Ba7Zr(BO3)6 in R-3, no. 148, cobalt-for-zirconium substitution (Co_Zr) by r2SCAN with HSE06 band edges → (0/-) defect level above the top of the valence band 1.43 eV, (0/-) defect level below the bottom of the conduction band 4.31 eV, (-/2-) defect level above the top of the valence band 2.51 eV, (-/2-) defect level below the bottom of the conduction band 3.23 eV, (2-/3-) defect level above the top of the valence band 5.04 eV, (2-/3-) defect level below the bottom of the conduction band 0.70 eV
MgCd3O4 in P-43m, no. 215, interstitial cadmium (Cd_i) by HSE06 (remark: further charges may be stable) → (2+/+) defect level above the top of the valence band 1.71 eV, (2+/+) defect level below the bottom of the conduction band 0.12 eV, (+/0) defect level above the top of the valence band 1.80 eV, (+/0) defect level below the bottom of the conduction band 0.03 eV
Cu2MgSiSeS3 in Cm, no. 8, copper vacancy defect (Vac_Cu) by HSE06 → (0/-) defect level above the top of the valence band 0.17 eV, (0/-) defect level below the bottom of the conduction band 2.52 eV
boron nitride in F-43m, no. 216, sulfur–vacancy complex (S_N–Vac_B) by PBE0 → (-/2-) defect level above the top of the valence band 3.70 eV